We ran r2SCAN meta-GGA on orthorhombic MgRh3B (Amm2, no. 38) and found that its states at the Fermi level is 0.70 per eV per atom.

When neutral interstitial oxygen (O_i) in orthorhombic ScCuZrSe4 (Imma, no. 74) (28-atom simulation cell, with respect to the elemental phases) is calculated with HSE06 hybrid DFT (remark: doubtful: it includes the strain energy of another functional's geometry), the defect formation energy is -1.1 eV.

When tetragonal HfNb2Ga4 (I4/mmm, no. 139) is calculated with r2SCAN meta-GGA, the energy of formation is -0.4 eV per atom.

We ran r2SCAN meta-GGA on orthorhombic WAlGe (F222, no. 22) and found that its energy of formation is 0.0 eV per atom.

As measured, SiC (6H, P63mc) has a thermal conductivity of 490 W/(m K) (single crystal, in the basal plane, 300 K, high purity) and a thermal conductivity of 273 W/(m K) (single crystal, along c, 300 K, semi-insulating). When 10H-silicon carbide (P3m1, no. 156) (calculated at 300 K) is calculated with r2SCAN meta-GGA, the lattice thermal conductivity (a) is 390 W/(m K), the lattice thermal conductivity (b) is 390 W/(m K) and the lattice thermal conductivity (c) is 260 W/(m K).

When triclinic CaAgF6 (P-1, no. 2) is calculated with r2SCAN + SOC, the orbital moments (spins along [1 0.80 0.70], Ag) is 0.005 μB and the orbital moments (spins along [−0.35 1 −0.91], Ag) is 0.057 μB.

We ran r2SCAN + SOC on rhombohedral RbAsF6 (rubidium hexafluoroarsenate) (R-3, no. 148) and found that its valence spin splitting is 0.00 meV, its valence spin splitting coefficient α is 0.00 eV Å, its conduction spin splitting is 0.00 meV and its conduction spin splitting coefficient α is 0.00 eV Å.

When a nanosheet of MgCl2 (magnesium dichloride) (biaxial strain ε_∥ = -0.5%) is calculated with GW (G0W0 from r2SCAN) (remark: doubtful), the calculated smallest direct gap is 10.07 eV.

We ran r2SCAN meta-GGA on hexagonal SmMgTl (P-62m, no. 189) and found that its electrons per atom (filled shells, Sm 5d) is 2.2, its band centre from the Fermi level (filled shells, Sm 5d) is -1.89 eV, its electrons per atom (filled shells, Tl 6s) is 1.4, its band centre from the Fermi level (filled shells, Tl 6s) is -7.33 eV, its electrons per atom (filled shells, Tl 6p) is 3.1 and its band centre from the Fermi level (filled shells, Tl 6p) is -1.95 eV.

When Cs2AgInCl6 double perovskite (Fm-3m) is calculated with r2SCAN+rVV10, the field gradient Vzz (Cs) is 0.00 ×10²¹ V/m², the field gradient Vzz (Ag) is 0.00 ×10²¹ V/m², the field gradient Vzz (In) is 0.00 ×10²¹ V/m², the field gradient Vzz (Cl) is 14.0 ×10²¹ V/m², the field gradient's asymmetry (Cl) is 0.00 and the quadrupole coupling size (Cl) is 27.8 MHz.

We ran r2SCAN+rVV10 on tetragonal ordered Mg0.25Hg0.25Cd0.5Se (I-42m, no. 121) (calculated at 300 K) and found that its lattice thermal conductivity within one 100 nm grain (a) is 0.95 W/(m K), its lattice thermal conductivity within one 100 nm grain (b) is 0.95 W/(m K) and its lattice thermal conductivity within one 100 nm grain (c) is 0.77 W/(m K).

We ran r2SCAN+U+rVV10 on MnPaI6 (C2/m) and found that its magnetisation is 0.22 T.

When Fe2CrAl (Fm-3m) is calculated with r2SCAN meta-GGA (remark: metallic, and in good metals electrons carry most of the heat), the bulk over shear modulus is 1.60, the longitudinal sound speed is 6.07 km/s, the transverse sound speed is 3.54 km/s, the mean sound speed is 3.93 km/s, the Debye temperature is 510 K and the minimum lattice thermal conductivity is 1.4 W/(m K).

When hexagonal GdPdSb (P63mc, no. 186) is calculated with HSE06 hybrid DFT, the calculated band gap is 0.0 eV.

We ran r2SCAN meta-GGA on Sc6PSe5 (C2/m) and found that its unscreened plasma energy of free electrons is 2.67 eV, its least unscreened plasma energy over polarisations is 2.12 eV, its lowest plasmon is 18.29 eV, its plasmonic quality −ε1/ε2 at 633 nm is 0.43, its sunlight absorbed by an opaque piece is 52 % and its daylight through a 10 nm film is 72 %.

We ran r2SCAN+D3(BJ)-ATM on tetragonal CsSrH2F (P4/mmm, no. 123) (external pressure of 1 GPa) (remark: without LO-TO splitting) and found that its top optical phonon is 1145 cm⁻¹.

When orthorhombic Ba2SnSb2 (Cmc21, no. 36) is calculated with HSE06 hybrid DFT, the calculated band gap is 0.4 eV.

When Sr2V3O9 (P21/c) is calculated with r2SCAN+U shifted to the HSE06 gap, the onset of direct absorption at 1 per μm is 4.08 eV, the calculated onset above band gap is 0.98 eV, the onset of direct absorption at 10 per μm is 4.24 eV, the direct absorption at 589 nm is 0.00 per μm and the efficiency of an ideal solar cell 0.5 μm thick by direct absorption is 0.7 %.

We ran PET-OMat-S (machine-learned potential) on tetragonal ordered Cd0.5Zn0.5PbAs2 (I-4, no. 82) (remark: without LO-TO splitting) and found that its top optical phonon is 206 cm⁻¹.

We ran r2SCAN + SOC on orthorhombic PrAsS (Pnma, no. 62) (remark: The undoped crystal's own electrons and holes change the coefficient by 10 μV/K or more up to 10¹⁸ per cm³ at 300 K, up to 10¹⁹ at 600 K and up to 10²⁰ at 900 K, and the second set's often at heavier doping and lower temperature too. Those values, of which some even have their sign reversed, hang on the gap, and on giving electrons and holes the same relaxation time. r2SCAN usually makes a gap too narrow. In the DFT code and without spin-orbit coupling, HSE06 gives these bands a gap of 0.05 eV) and found that its undoped conductivity over relaxation time (300 K) is 1.1 ×10¹⁸ per Ω m s, its undoped conductivity over relaxation time (600 K) is 5.4 ×10¹⁸ per Ω m s and its undoped conductivity over relaxation time (900 K) is 11 ×10¹⁸ per Ω m s.

We ran r2SCAN meta-GGA on orthorhombic Pd4AuTe (Cmmm, no. 65) and found that its states at the Fermi level per eV per atom of its element (Pd 4d) is 0.37, its states at the Fermi level per eV per atom of its element (Au 5d) is 0.17, its states at the Fermi level per eV per atom of its element (Te 5s) is 0.068 and its states at the Fermi level per eV per atom of its element (Te 5p) is 0.49.

We ran r2SCAN+rVV10 with HSE06 band edges on Co on Mg's site in MgZnSe2 (Pmn21) and found that its emission width at 300 K (hole capture at charge -1) is 0.28 eV.

We ran r2SCAN meta-GGA on orthorhombic TaCoAs (Pnma, no. 62) and found that its Curie temperature is 302 K, its mean field temperature is 422 K, its Curie Weiss temperature is 422 K and its magnon bandwidth is 461 meV.

We ran r2SCAN meta-GGA on hexagonal BaLuSi4N7 (P63mc, no. 186) and found that its electrons per atom (filled shells, Si 3p) is 1.1, its band centre from the valence band top (filled shells, Si 3p) is -4.92 eV, its electrons per atom (filled shells, N 2p) is 4.5 and its band centre from the valence band top (filled shells, N 2p) is -3.27 eV.